Calculated properties

Mg2TaPt3 (P4/mmm, No. 123), (101) slab, film 11.1 angstroms in thickness by r2SCAN -> calculated band gap Eg 0.0 eV
LiAlSe2 (lithium aluminum selenide) (I-42d, No. 122) by PBEsol -> total (electronic + ionic) dielectric constant 7
Gd3Ni6Ga2 (Im-3m, No. 229), double counting: fixed, bands: pbesol, kelvin: 600 by PBEsol+DMFT at 600 K with a fixed double counting, paramagnetic -> DMFT-calculated electronic gap of the paramagnet 0.0 eV, DFT+DMFT mass enhancement factor 1.15, DMFT electronic specific heat coefficient per formula unit 25.7 mJ/(mol K²), maximum persistent local magnetic moment along one axis in the paramagnetic state (DMFT) 0.05 μB, largest single-axis instantaneous local moment from dynamical mean-field theory 1.01 μB
Ag3PTe4 (Pmn2_1, No. 31), (100) slab, film 8.7 angstroms in thickness by BLYP -> E_vac − E_VBM 4.3 eV
InSbSe3 (C2/m), temperature: 600, bands: hse06, carriers: electrons, doping: 19 by phonons at Γ and the response to a field (r²SCAN+rVV10) -> zero-frequency dielectric constant ε(0) given to AMSET 32.6, effective polar optical phonon energy 20 meV
BaCaZnO3 (Cmcm, No. 63) by r2SCAN -> electron effective mass for density of states calculations 0.42 m_0, conduction band effective density of states Nc at room temperature 6.9e+18 cm⁻³, CB1–CB2 separation 0.74 eV, hole effective mass mh* 2.5 m_0, density-of-states mass md* for holes 3.0 m_0, effective density of states for holes at room temperature 1.3e+20 cm⁻³
Tb6IrBr10 (P-1, No. 2) by r²SCAN+rVV10 -> bulk-to-shear modulus ratio 1.68, P-wave velocity VP 2.57 km s⁻¹, transverse wave speed cT 1.48 km s⁻¹, average sound speed v_avg 1.64 km s⁻¹, Debye temperature θD 156 K, minimum lattice thermal conductivity κ_min 0.31 W/mK
Sr3CaHf4O12 (Pm, No. 6), Eu_Ca center by r²SCAN with HSE06 band edges (remark: Its formation energy is below zero at every Fermi level, so either the crystal takes up this defect in bulk, or a competing phase that would limit it isn't listed) -> number of unpaired spins in charge state +1 6, number of unpaired spins in charge state 0 7
Dy3BiO7 (Cmcm, No. 63) by r2SCAN (remark: 4f levels left out) -> energy above the hull (EAH) 13 meV per atom, D_calc 8.87 g/cm^3, heat of formation with spin-orbit effects included -2.971 eV per atom
Ba8AsP3Br4 (R-3m, No. 166) by r²SCAN+rVV10 -> electron effective mass m* 0.47 m_0
In2GaAlP4 (P3m1, No. 156), at p = 4 GPa by PET-MAD-S 1.6 (machine-learned potential) -> atomic volume 22 Å³ per atom
BaMnRhP2 (I-4m2, No. 119) by HSE06 (remark: without LO-TO splitting) -> top zone-centre optical mode 412 cm-1